CrMnLaSr$_3$O$_8$ (space group Amm2) by r²SCAN+U and HSE06 → longitudinal e$_{max}$ 0.38 C m⁻², maximum longitudinal piezoelectric strain coefficient 1.7 pC/N, maximum shear piezoelectric response d$_{shear}$ 2.7 pC/N, hydrostatic charge coefficient d$_h$ (absolute value) 0.6 pC/N, maximum g$_{33}$ over all directions 12.9 mV m/N, square of the maximum thickness-mode electromechanical coupling factor 0.4 %
V$_4$SnO$_{12}$ (space group C2) by DFT (r2SCAN) → longitudinal e$_{max}$ 0.36 C m⁻², maximum longitudinal piezoelectric strain coefficient 11.3 pC/N, maximum shear piezoelectric response d$_{shear}$ 15.4 pC/N, hydrostatic charge coefficient d$_h$ (absolute value) 3.8 pC/N, maximum g$_{33}$ over all directions 157 mV m/N, square of the maximum thickness-mode electromechanical coupling factor 3.0 %